{"compound": "Ba2CaBi2", "space_group": "Cmc21", "method": "r2SCAN, intrinsic part, bands filled at 300 K", "unconventional spin Hall conductivity (r²SCAN, spin polarisation along the spin flow) [ħ/e S/cm]": 1, "spin Hall conductivity σ_SH from the r2SCAN meta-GGA [ħ/e S/cm]": -2}